the Ti-Cu compound Ti₃Cu [Pm3̄m] (+0.5% biaxial strain in the (110) plane) was studied in PBEsol, where its density of states within about 0.2 eV of the Fermi level equals 1.671 states/eV per atom, its mean Fermi velocity equals 1.635 10⁵ m/s and its energy relative to the unstrained cell equals 0.061 meV/atom.

Within r2SCAN, the yttrium rhodium silicide Y₂RhSi₂ [P4/mbm] is found to have an interband ε2 (3 eV) of 12 and an interband ε2 (5 eV) of 8.8.

the indium aluminum arsenide In₂Al₃As₅ [I4̄m2] was studied in PBEsol, where its lowest optical phonon at the zone centre (negative if imaginary) equals 46.70 cm⁻¹, its mean lattice thermal conductivity at 300 K equals 16.57 W/(m K), its lattice thermal conductivity across the c axis at 300 K equals 19.45 W/(m K) and its mean lattice thermal conductivity at 300 K with a single isotope of each element equals 16.59 W/(m K).

the Sc-Fe-Ga compound Sc₂FeGa₃ [P6₃/mmc] was studied in r2SCAN, where its states at the Fermi level per eV per atom of its element (Sc 3d) equals 0.90, its states at the Fermi level per eV per atom of its element (Fe 3d) equals 1.03, its states at the Fermi level per eV per atom of its element (Ga 4s) equals 0.035 and its states at the Fermi level per eV per atom of its element (Ga 4p) equals 0.16.

orthorhombic NiGe [Pnma] was studied in r2SCAN, where its plasma energy equals 5.1 eV, its root mean square Fermi speed equals 0.69 ×10⁶ m/s, its coupling weighted logarithmic mean phonon energy equals 18 meV, its coupling weighted root mean square phonon energy equals 21 meV, its lambda times mean square phonon energy equals 96 meV² and its phonon energy below which half of lambda lies equals 19 meV.

Within r2SCAN, CuSrP₂O₇ [P2₁/c] is found to have a field gradient Vzz (Sr) of -3.37 ×10²¹ V/m², a field gradient's asymmetry (Sr) of 0.47, a quadrupole coupling size (Sr) of 24.9 MHz, a highest NQR line (Sr) of 4.07 MHz, a field gradient Vzz (Cu) of -15.2 ×10²¹ V/m² and a field gradient's asymmetry (Cu) of 0.01.

the hafnium titanium sulfide HfTiS₄ [P2/m] was studied in r2SCAN with spin–orbit coupling (remark: The undoped crystal's own electrons and holes change the coefficient by 10 μV/K or more up to 10¹⁹ per cm³ at 600 K and up to 10¹⁹ at 900 K, and the second set's often at heavier doping and lower temperature too. Those values hang on the gap, and on giving electrons and holes the same relaxation time. r2SCAN usually makes a gap too narrow. HSE06 gives these bands a gap of 1.08 eV), where its undoped Seebeck coefficient (best conducting, 300 K) equals 858 μV/K, its undoped Seebeck coefficient (best conducting, 600 K) equals 507 μV/K, its undoped Seebeck coefficient (best conducting, 900 K) equals -146 μV/K, its undoped Seebeck coefficient (second, 300 K) equals -653 μV/K, its undoped Seebeck coefficient (second, 600 K) equals -279 μV/K and its undoped Seebeck coefficient (second, 900 K) equals 381 μV/K.

melt-quenched amorphous Ge–Te–S (5 at.% Ge, 45 at.% Te and 50 at.% S) was studied in r2SCAN+rVV10 (remark: a learned potential made the glass; this method failed its lab check; its conductivities tend to be low), where its Allen-Feldman thermal conductivity (600 K) equals 0.146 W/(m K).